At the CAM-B3LYP level, ScInW₂O₈ in P3̄m1 (external pressure of 2 GPa) shows a calculated lowest direct bandgap of 7.086 eV.
According to LC-ωPBE, ordered Mg₀.₇₅Zn₀.₂₅O in Pmm2 (external pressure of 4 GPa) has a calculated lowest direct bandgap of 10.11 eV.
According to rev-vdW-DF2, YSeF in P4/nmm has a calculated lowest direct bandgap of 1.011 eV.
At the PBEsol level, ordered Cd₀.₁₂₅Hg₀.₃₇₅Mg₀.₅S₀.₂₅Se₀.₇₅ in Cm (uniaxial strain ε = +1% along [010]) shows a calculated lowest direct bandgap of 0.252 eV.
At the HSE06 level, Pb₄Sn₃Te₇ in R3m (-1.2% (0001) biaxial strain) shows a calculated lowest direct bandgap of 0.686 eV.
According to DD-PBE0, Rb₂ThCl₄IBr in Cm (cell parameters taken from Cs₂ThCl₄IBr) has a calculated lowest direct bandgap of 7.153 eV.
According to DD-r2SCANH, CoI3 in R-3 (at 3 GPa) has a calculated lowest direct bandgap of 1.592 eV.
In experiments on unstrained MgF2 (P42/mnm), the band gap is 12.0 eV. At the TM level, rutile MgF2 in P42/mnm (+2% biaxial strain in the (110) plane) shows a calculated lowest direct bandgap of 6.810 eV.
According to MS1, ordered Mg₀.₄Cd₀.₆S in R3m (-0.75% (0001) biaxial strain) has a calculated lowest direct bandgap of 2.179 eV.
According to HSE06, AgBaF₃ in Pm3̄m has a calculated lowest direct bandgap of 3.653 eV.
When ZnTa2O6 (Pbcn) is measured, the band gap is 4.36 eV. At the HSE06 level, ZnTa2O6 in Imm2 shows a calculated lowest direct bandgap of 4.539 eV and a harmonic average of the effective mass of holes over crystal directions of 1.475 m_e.
According to B3LYP, MgB2O4 in Cccm has a calculated lowest direct bandgap of 7.800 eV.
At the HISS+SOC level, CsBrF₆ in R3̄m (under biaxial strain of +2.25% in the (112̄0) plane, other dimensions fixed) shows a calculated lowest direct bandgap of 5.827 eV, a strain energy per atom of 1.159 meV/atom and a direction-averaged in-plane stress σ_ip (positive for tension) of 0.383 GPa.
According to HLE17, YSbO₃ in R3m has a calculated lowest direct bandgap of 4.634 eV.
According to HSE06, Cu₂HgGeS₂Se₂ in Fmm2 has a calculated lowest direct bandgap of 0.864 eV.
According to HSE06, Cs2TaOCl5 in I4mm has a calculated lowest direct bandgap of 4.203 eV and a harmonic average of the effective mass of holes over crystal directions of 2.196 m_e.